Simulation summary

Within DFT (r2SCAN), a neutral O interstitial in Hf5ZrN5 [C2/m] (44-atom cell, from the pure elements) (remark: doubtful) is found to have a defect formation energy of -4.48 eV.
Within DFT (r2SCAN), a neutral phosphorus vacancy (VP) in NaCl-type YbP (supercell size: 32 atoms, chemical potential limit: P-rich) (remark: doubtful) is found to have a defect formation energy of 1.68 eV.